Computed values

wurtzite zinc oxide [P6_3mc], V_Zn–V_Zn complex; PBE0 (remark: v_Zn–v_Zn(-4) may not be converged); complex binding energy for (V_Zn–V_Zn)⁴⁻ from V_Zn²⁻ + V_Zn²⁻ (> 0 is attractive): -1.42 eV
α-SrSiO3 [C2/c], Sr vacancy, site 4c at 0.25 0.25 0; r²SCAN with HSE06 band edges (remark: further charges may be stable); emission FWHM at 300 K for electron capture in charge state -1: 0.81 eV
MnGeF4 [Pmn21]; r²SCAN+U; Néel temperature: 3.9 K; mean-field ordering temperature: 20 K; Weiss temperature θ_W: -21 K; magnon band width: 2.1 meV; maximum spin wave speed c_max: 1.2 km s⁻¹
Ca1 Ga6 Ni4 [P-6m2]; AM05; mean density of states in a window of roughly ±0.4 eV centred on E_F: 0.405 states/eV per atom
In2 Rh1 Zr6 [P-62m]; r2SCAN meta-GGA; maximum ρλ over the transport axes: 31.1 ×10⁻¹⁶ Ω m²; degree of transport spin polarisation: 21 %
Cs2NaLuBi2 [Ibam]; r²SCAN+rVV10; first-neighbor distance r(Lu–Bi): 3.04 angstrom; first-neighbor distance r(Na–Bi): 3.28 angstrom; first-neighbor distance r(Cs–Bi): 3.97 angstrom
Ba1 P10 [Cmc2_1]; r2SCAN meta-GGA (remark: signs depend on the cell's orientation); electronic contribution to the electro-optic coefficient r33: -1.26 pm/V; electronic contribution to the electro-optic coefficient r42: 0.69 pm/V; electronic contribution to the electro-optic coefficient r13: -0.39 pm/V; electronic contribution to the electro-optic coefficient r23: 0.95 pm/V; electronic contribution to the electro-optic coefficient r51: -0.38 pm/V
Fe1 O4 Rh1 Zn1 [Imma], for T = 600 K; r²SCAN+U; frequency below which phonons contribute 50% of κ_L: 66 1/cm; frequency below which phonons contribute 90% of κ_L: 189 1/cm
Au1 In1 La2 Te5 [Cmc2_1]; r²SCAN+rVV10; atomic volume: 32 Å3/atom
Mn1 Sb1 Se4 [C2/m], for T = 300 K; r²SCAN+rVV10 (remark: metallic, and in good metals electrons carry most of the heat; the lattice part leaves out scattering by electrons, so may be too high); lattice thermal conductivity (κ_l) along [100]: 1.5 W/mK; lattice thermal conductivity along the b axis: 11 W/mK; phonon thermal conductivity parallel to c: 8.9 W/mK
MgGa2Se2S2 [R-3m], at 600 K; r²SCAN+rVV10; median phonon mean free path for heat conduction: 33 nm; median group speed of heat-conducting phonon modes: 2.4 km s⁻¹; median relaxation time τ of the heat carriers: 13 ps
Ac1 Bi1 Cr2 O6 [R3]; r²SCAN+U; first-neighbor distance r(Cr–O): 1.97 angstrom; first-neighbor distance r(Bi–O): 2.35 angstrom; first-neighbor distance r(Ac–O): 2.55 angstrom
manganese monosilicide (MnSi) [Pm-3m]; optB88-vdW; mean density of states in a window of roughly ±0.2 eV centred on E_F: 1.022 states/eV per atom; average Fermi velocity: 3.809 10⁵ m/s
ordered Mg0.5Zn0.5S [P-4m2], Al_Mg; r²SCAN with HSE06 band edges; transition level ε(+/0) measured from the VBM: 3.75 eV; transition level ε(+/0) measured down from the CBM: 0.06 eV
C15H12Br2N2O3 [Cc], V_Br, at (0.09, 0.27, 0.56), Wyckoff 4a; r²SCAN+rVV10 with HSE06 band edges; ZPL for capture of a valence-band hole (initial charge state -1): 2.71 eV; relaxation energy for hole capture in charge state -1: 0.54 eV; average phonon energy for hole capture in charge state -1: 106 meV; classical barrier for nonradiative hole capture in charge state -1: 2.19 eV; photoluminescence peak energy for radiative recombination of a valence-band hole with the defect in charge state -1: 2.17 eV; emission FWHM at 300 K for hole capture in charge state -1: 0.57 eV
barium dititanate (BaTi2O5) [Pnma], C_O, Wyckoff position 4c at (0.33, 0.25, 0.07); HSE06 hybrid DFT (remark: further charges may be stable); transition level ε(4+/3+) measured from the VBM: 2.33 eV; transition level ε(4+/3+) measured down from the CBM: 2.21 eV; transition level ε(3+/2+) measured from the VBM: 2.57 eV; transition level ε(3+/2+) measured down from the CBM: 1.97 eV; transition level ε(2+/-) measured from the VBM: 3.20 eV; transition level ε(2+/-) measured down from the CBM: 1.33 eV
Au2 Ba1 Ge1 S2 Se2 [C2], for T = 300 K; r²SCAN+rVV10; median heat-carrier speed in the most thermally conductive direction: 1.1 km s⁻¹; median lifetime of phonons carrying heat along the best-conducting direction: 9.6 ps
Ca1 Ir1 O5 Zn1 [C2/c]; r2SCAN meta-GGA; energy above the convex hull: 42 meV per atom; cohesive energy per atom: 4.71 eV atom⁻¹; density: 6.36 g/cc; formation energy with SOC: -1.614 eV atom⁻¹
magnesium boron nitride (Mg3BN3) [P4/mmm], uniaxial strain ε = +1.2% along [001]; r2SCAN meta-GGA; lowest zone-centre optic mode frequency (negative when imaginary): 154.1 1/cm; isotropic average of the lattice thermal conductivity tensor at 300 K: 16.40 W/mK; phonon thermal conductivity κ_ph in the plane normal to c at 300 K: 18.45 W/mK; κ_l,avg (300 K, no isotope scattering): 16.90 W/mK
Cu2SiSe3 [Cmc21], electrons; HSE06 + spin-orbit coupling; maximum S²σ/τ at 300 K: 12 ×10¹⁰ W/(m K² s); maximum S²σ/τ at 600 K: 31 ×10¹⁰ W/(m K² s); maximum S²σ/τ at 900 K: 46 ×10¹⁰ W/(m K² s)
Al1 Ru2 Y6 [Immm]; r2SCAN meta-GGA; N(E_F): 0.86 per eV per atom
InVO4 [Cmcm], N on O's site, site 8g at 0.24 0.98 0.25; r²SCAN with HSE06 band edges; transition level ε(+/0) measured from the VBM: 0.86 eV; transition level ε(+/0) measured down from the CBM: 3.84 eV; transition level ε(0/-) measured from the VBM: 2.29 eV; transition level ε(0/-) measured down from the CBM: 2.42 eV
Cu2 Ge1 In1 La1 [P4/nmm]; r2SCAN meta-GGA; volume-normalized absorption cross section of a small nanosphere in water (400–700 nm): 17 μm²/μm³; volume-normalized absorption cross section of a small nanosphere in water (700–1350 nm): 8.3 μm²/μm³
cobalt hexafluorozirconate (CoZrF6) [R-3]; PBEsol+U (remark: doubtful: the run may have ended in a false, metastable or unconverged electronic or spin state); maximum spin magnetic moment on a single atom: 2.809 μB
Cs1 H3 Mg1 [R-3m], holes; HSE06 + spin-orbit coupling; thermopower S with 1e+18 carriers/cm³ at 900 K: 763 μV K⁻¹; thermopower S with 1e+19 carriers/cm³ at 900 K: 564 μV K⁻¹; thermopower S with 1e+20 carriers/cm³ at 900 K: 366 μV K⁻¹; thermopower S with 1e+21 carriers/cm³ at 900 K: 172 μV K⁻¹
Ag1 Rh1 S2 [P-3m1]; DFT (PBEsol); lowest zone-centre optic mode frequency (negative when imaginary): 34.94 1/cm
ordered SrPt2In0.5Ga1.5 [P-4m2]; r2SCAN meta-GGA; enthalpy of formation: -0.9 eV atom⁻¹
Nb1 Pt1 Zn1 [Immm]; r2SCAN meta-GGA; bulk modulus B: 202 GPa
Cd3 Cl3 Sb1 [Pm-3m], constrained to the Cd3SbBr3 lattice; PET-OMat-S (machine-learned potential); longitudinal sound speed in the polycrystalline material: 3.180 km s⁻¹; shear sound speed (polycrystalline): 1.765 km s⁻¹; θ_D from the mean sound velocity: 188.7 K
NbMo2S3Se3 [P3m1], -0.5% uniaxial strain along [1-100]; r²SCAN+D3(BJ); mean density of states in a window of roughly ±0.2 eV centred on E_F: 0.302 states/eV per atom; elastic strain energy: 0.285 meV per atom; tension-positive uniaxial stress: -0.886 GPa
Ca2Au6In [P-3m1]; r2SCAN meta-GGA; spectral width of the hyperbolic regime: 0.00 eV; average interband ε₂ between 800 and 2500 nm: 49
Hf2Zr2NbN5 [C2], Na substituting for Zr (site 1 of 2), 1 in 6; vdW-DF2; mean density of states in a window of roughly ±0.4 eV centred on E_F: 0.289 states/eV per atom